{"formula": "ordered Mg0.5Cd0.5S0.5Te0.5", "sg": "R3m, rhombohedral", "xc": "DFT-r2SCAN", "cell volume (hexagonal axes, 12 atoms) [Å³]": 346.0}
{"formula": "ordered Zr0.5Ti0.5SnS4", "sg": "P2/m, monoclinic", "xc": "DFT (LDA)", "cell volume (12 atoms) [Å³]": 244.5, "volume per atom [Å³]": 20.37}
{"formula": "ordered Hf0.5Zr0.5TaGe", "sg": "I4mm, tetragonal", "xc": "DFT-PBEsol", "cell volume [Å³]": 216.4, "number of atoms in the cell": 12}
{"formula": "TaCo2", "sg": "Fd-3m, cubic", "xc": "optPBE-vdW", "cell volume [Å³]": 305.1, "number of formula units Z": 8}
{"formula": "MgSc2O", "sg": "R3m", "xc": "DFT-r2SCAN", "cell volume (hexagonal axes) [Å³]": 208.6, "number of formula units Z": 3}
{"formula": "La3SbN", "sg": "Pm-3m, cubic", "xc": "DFT-r2SCAN", "cell volume (Z = 1) [Å³]": 131.1}
{"formula": "IOF", "sg": "P2_12_12_1, orthorhombic", "xc": "r2SCAN+rVV10", "cell volume (12 atoms) [Å³]": 214.9, "volume per atom [Å³]": 17.91}
{"formula": "K2PrInI6", "sg": "R3", "xc": "r2SCAN+rVV10", "cell volume (hexagonal axes, 30 atoms) [Å³]": 1404, "volume per atom [Å³]": 46.79}
{"formula": "Ru2AlGe2", "sg": "I4/mmm, tetragonal", "xc": "DFT-r2SCAN", "cell volume (Z = 2) [Å³]": 141.0, "volume per atom [Å³]": 14.10}
{"formula": "BaSrAg2Ga2", "sg": "P-3m1, trigonal", "xc": "MACE-MPA-0 (machine-learned potential)", "cell volume [Å³]": 169.6, "number of formula units Z": 1}
{"formula": "Si4C3Ge", "sg": "P-4m2, tetragonal", "xc": "DFT-r2SCAN", "cell volume (8 atoms) [Å³]": 99.14}
{"formula": "InGa3P3Sb", "sg": "Pm", "xc": "DFT-r2SCAN", "cell volume [Å³]": 189.5, "number of formula units Z": 1}